YbPbBr4 (P2/m) was studied in r2SCAN+rVV10, where its unit-cell volume (6 atoms) equals 199.7 Å³ and its volume per atom equals 33.29 Å³.